{"compound": "tetragonal lanthanum oxide chloride", "system": "n-type carriers", "method": "HSE06 with spin–orbit coupling", "max. power factor/τ (T = 300 K) [×10¹⁰ W/(m K² s)]": 3.3, "max. power factor/τ (T = 600 K) [×10¹⁰ W/(m K² s)]": 9.1, "max. power factor/τ (T = 900 K) [×10¹⁰ W/(m K² s)]": 17}
{"compound": "AgK5O2Te", "space_group": "P4/mmm", "method": "r²SCAN+rVV10", "distance between the nearest silver and oxygen atoms [Å]": 2.00, "distance between the nearest potassium and oxygen atoms [Å]": 2.64, "distance between the nearest potassium and tellurium atoms [Å]": 3.58}
{"compound": "PtPd5Fe2", "space_group": "Pbam", "method": "DFT-r2SCAN", "number of electrons in occupied 3d states per Fe atom": 6.3, "occupied Fe 3d band centre relative to EF [eV]": -4.14, "number of electrons in occupied 4d states per Pd atom": 9.3, "occupied Pd 4d band centre relative to EF [eV]": -3.06, "number of electrons in occupied 5d states per Pt atom": 9.1, "occupied Pt 5d band centre relative to EF [eV]": -3.36}
{"compound": "C30H22Cl4CuN8O4", "space_group": "P-1", "method": "r²SCAN+rVV10", "B0 [GPa]": 14}
{"compound": "C6H14N4O6", "space_group": "P2_1/c", "system": "+3% (100) biaxial strain", "method": "SG4", "remark": "doubtful", "average electron effective mass [m_e]": 8.00}
{"compound": "Zr3B4P", "space_group": "P-6m2", "system": "spin-orbit: if heavy", "method": "phonons alone in r²SCAN, at 300 K", "ρph(300 K) from r2SCAN with any SOC correction [μΩ cm]": 15.23, "electron λ_mfp (300 K, r2SCAN, any SOC correction applied) [nm]": 12.6}
{"compound": "VTa2C2Si", "space_group": "I4mm", "method": "DFT-r2SCAN", "ρ_calc [g/cc]": 9.739, "mean nearest-neighbour distance [Å]": 2.198, "a [Å]": 3.000, "c [Å]": 17.62, "mean bond length between the V site and its 5 nearest neighbours [Å]": 2.117}
{"compound": "BiAu2La", "space_group": "P6_3/mmc", "method": "r²SCAN+rVV10", "absorption cross section per unit volume of a small sphere in water from 400 to 700 nm [μm²/μm³]": 14, "absorption cross section per unit volume of a small sphere in water from 700 to 1350 nm [μm²/μm³]": 5.7}